Simulation summary

compound & space group & method & result \\
\hline
monoclinic RhLaSi$_{2}$ & P2$_{1}$/m & r2SCAN & E_above_hull 18 meV/atom; atomisation energy per atom 5.65 eV per atom; DOS at the Fermi level 0.66 per eV per atom; γ$_{bare}$ 6.20 mJ/(mol K²); mass density 6.46 g/cm3 \\
hexagonal GaMnY$_{3}$S$_{7}$ & P6$_{3}$ & r2SCAN & isochoric heat capacity C$_{V}$ at T = 50 K 66 J/(mol K); isochoric heat capacity C$_{V}$ at T = 100 K 162 J/(mol K); isochoric heat capacity C$_{V}$ at T = 200 K 247 J/(mol K); isochoric heat capacity C$_{V}$ at T = 298 K 274 J/(mol K); isochoric heat capacity C$_{V}$ at T = 600 K 293 J/(mol K); isochoric heat capacity C$_{V}$ at T = 1000 K 296 J/(mol K) \\
Sc6Co5Rh & Cmmm & r2SCAN & E_above_hull 4 meV/atom; atomisation energy per atom 4.86 eV per atom; DOS at the Fermi level 0.27 per eV per atom; γ$_{bare}$ 7.6 mJ/(mol K²); mass density 5.88 g/cm3 \\
ZrIrP & F-43m & r2SCAN & wavenumber of the lowest-lying optical phonon at the Brillouin zone centre (negative if imaginary) 198.0 cm^-1; mean linear expansion coefficient α at 300 K 6.845 10⁻⁶/K; thermodynamic Grüneisen parameter γ$_{th}$ at 300 K 1.773; constant-pressure heat capacity at 300 K 69.48 J/(mol K); standard entropy at 298.15 K 89.01 J/(mol K) \\